With DFT-HSE06, we obtain for CaSb2Te4 (R-3m) a net magnetic moment of 0.00 μB/formula unit.
With DFT-r2SCAN, we obtain for BiNTi3 (Cmcm) a magnetic moment of 0.00 μB per formula unit.
With r2SCAN+rVV10, we obtain for antimony tritelluride (Sb2Te3) (C2/m) a magnetic moment of 0.00 μB per formula unit.
With DFT-HSE06, we obtain for Mn3NiSe6 (R-3) (remark: doubtful; another spin order may be lower) a total magnetic moment of 9.01 μB per formula unit.
With DFT-PBE, we obtain for cubic Laves phase Co2Sc a total spin moment per formula unit of 1.74 μB.
Calculations on Fe2InSi (P4/mmm) with MS-B86bl (remark: another spin order may be lower) yield a total magnetic moment of 0.82 μB per formula unit.
Calculations on Au2GaMn (Fm-3m) with DFT-PBEsol (remark: another spin order may be lower) yield a magnetic moment per formula unit of 3.88 μB.
With DFT-r2SCAN, we obtain for Al4InSb5 (I-4) a net magnetic moment of 0.00 μB/formula unit.
With r2SCAN+rVV10, we obtain for BaBi2Mg2 (P-3m1) a total spin moment per formula unit of 0.00 μB.
With DFT-r2SCAN, we obtain for PtRh5V6 (Immm) a net magnetic moment of 0.00 μB/formula unit.
Calculations on FI2Rb (P4/mmm) with r2SCAN+rVV10 yield a total magnetic moment per formula unit of 0.00 Bohr magnetons.
Calculations on Ge4SSe3 (Pm) with r2SCAN+rVV10 yield a total magnetic moment of 0.00 μB/formula unit.